Computed values

MACE-MPA-0 (machine-learned potential) run on CrTi2ZrN4 (space group R3m) finished: unit cell volume (hexagonal axes) = 238.9 Å³, number of atoms in the cell = 24, volume per atom = 9.955 Å³
DFT (r2SCAN) run on NaZn12 (space group I4/mmm, #139) finished: unit cell volume = 398.8 Å³, number of formula units Z = 2
MACE-MPA-0 (machine-learned potential) run on O4SnTi (space group Pmn21, #31) finished: unit cell volume (Z = 2) = 139.1 Å³
r2SCAN+rVV10 run on C24H34O14 (space group P-1, #2) finished: unit cell volume (72 atoms) = 622.1 Å³, volume per atom = 8.640 Å³
DFT (r2SCAN) run on LaPd6Y (space group P63/mmc, #194) finished: unit cell volume (16 atoms) = 287.5 Å³, volume per atom = 17.97 Å³
optB88-vdW run on CaZn (space group Cmcm, #63) finished: conventional cell volume = 198.4 Å³, number of formula units Z = 4
DFT (LDA) run on AgNa3O2 (space group R-3m, #166) finished: conventional cell volume (hexagonal axes) = 335.9 Å³, number of formula units Z = 3
N12 run on Co2GeLa2Si (space group P4mm, #99) finished: unit cell volume (6 atoms) = 115.6 Å³, volume per atom = 19.26 Å³
DFT (r2SCAN) run on Mg2Ir3Sb (space group P-3m1) finished: unit cell volume = 92.22 Å³, number of atoms in the cell = 6
MACE-MPA-0 (machine-learned potential) run on HfO4Si (space group P2, #3) finished: unit cell volume = 336.6 Å³, number of atoms in the cell = 18
Stillinger-Weber (force field) run on Cd3SSeTe (space group P3m1) finished: unit-cell volume = 171.8 Å³, number of formula units Z = 1
DFT-PBEsol run on Cs2AgRhF6 (space group Fm-3m) finished: volume of the unit cell = 676.7 Å³, number of formula units Z = 4, volume per atom = 16.92 Å³
DFT-PBEsol run on As4Si3 (space group Fd-3m, #227) finished: cell volume V (56 atoms) = 1101 Å³
BEEF-vdW run on CsCl-type NbRu finished: volume of the unit cell = 32.15 Å³, number of formula units Z = 1
DFT (LDA) run on SSe2Zn3 (space group Imm2, #44) finished: unit cell volume = 248.8 Å³, number of formula units Z = 2
DFT-PBE run on Au (space group Fm-3m, #225) finished: unit-cell volume = 71.38 Å³, number of atoms in the cell = 4
r2SCAN+rVV10 run on K2TiOS2 (space group P21/c) finished: cell volume = 606.0 Å³, number of atoms in the cell = 24
DFT (r2SCAN) run on B2MoRe5 (space group Amm2, #38) finished: unit-cell volume = 198.7 Å³, number of formula units Z = 2
DFT (r2SCAN) run on Y2BiThO4 (space group P4/mmm) finished: unit cell volume = 145.8 Å³, number of atoms in the cell = 8
DFT-PBE run on AlP (space group P63/mmc, #194) finished: cell volume = 79.49 Å³, number of formula units Z = 2, volume per atom = 19.87 Å³
DFT-PBEsol run on Ag2InSbSe4 (space group I-4m2, #119) finished: conventional cell volume = 355.2 Å³, number of atoms in the cell = 16
N12 run on B2CaTe4 (space group Cccm, #66) finished: unit cell volume = 729.8 Å³, number of atoms in the cell = 28
DFT (LDA) run on TmIn3 (space group Pm-3m) finished: unit-cell volume (4 atoms) = 89.48 Å³
r2SCAN+U+rVV10 run on CsLiCoI4 (space group P21/m) finished: unit-cell volume = 534.4 Å³, number of formula units Z = 2, volume per atom = 38.17 Å³
DFT (r2SCAN) run on Fr8P3Pd4Sb (space group Imm2, #44) finished: unit cell volume = 1233 Å³, number of atoms in the cell = 32
DFT-PBEsol run on In2AlGaS4 (space group P1) finished: unit cell volume = 189.1 Å³, number of atoms in the cell = 8, volume per atom = 23.63 Å³
DFT-PBEsol run on Sc3SnC (space group Pm-3m) finished: unit cell volume (5 atoms) = 90.18 Å³
hybrid DFT (HSE06) run on Ge3Zr5 (space group P63/mcm, #193) finished: volume of the unit cell = 315.4 Å³, number of formula units Z = 2, volume per atom = 19.71 Å³
PET-MAD-S 1.6 (machine-learned potential) run on BrCl2Cs (space group R-3m, #166) finished: cell volume V (hexagonal axes) = 402.6 Å³, number of formula units Z = 3, volume per atom = 33.55 Å³
hybrid DFT (HSE06) run on BLiSi (space group F-43m, #216) finished: volume of the conventional unit cell = 123.1 Å³, number of atoms in the cell = 12, volume per atom = 10.26 Å³
PET-OMat-S (machine-learned potential) run on Fe3Ni5 (space group Cmmm, #65) finished: unit cell volume (Z = 2) = 177.6 Å³
r2SCAN+rVV10 run on ClHoO5Te2 (space group P-1, #2) finished: unit cell volume (36 atoms) = 582.5 Å³, volume per atom = 16.18 Å³